| compound | functional | minimum interfacial distance [Å] |
|---|---|---|
| tetragonal Sr<sub>2</sub>TiO<sub>4</sub>(001)/cubic Cu<sub>3</sub>NbSe<sub>4</sub>(100) | r2SCAN+rVV10 | 1.82 |
| fcc Cu(100)/tetragonal NbP(001), lattice match 2 | r2SCAN+rVV10 | 2.43 |